Calculated properties

r2SCAN run on CoRhAs (space group F-43m) finished: net magnetic moment = 0.00 μB per atom
r2SCAN run on ReNiBa₂O₆ (space group Fm-3m, cubic) finished: share of the positive part of the expansion at 300 K that modes with a negative Grüneisen parameter cancel, by r2SCAN = 0.00 %, mean linear thermal expansion at 300 K in the full quasi-harmonic approximation by r2SCAN = 12.2 10⁻⁶/K, thermal pressure coefficient with every mode excited by r2SCAN = 5.61 MPa/K